| Compound | Space group | Method | Result |
|---|---|---|---|
| Zr₂V₃W₄Mo | Cmm2, no. 35 | rev-vdW-DF2 | unit cell volume 319.3 Å³; number of atoms in the cell 20; volume per atom 15.97 Å³ |
| NbSe₂IBr | P1̄, no. 2 | r²SCAN+rVV10 | cell volume 280.4 Å³; number of atoms in the cell 10; volume per atom 28.04 Å³ |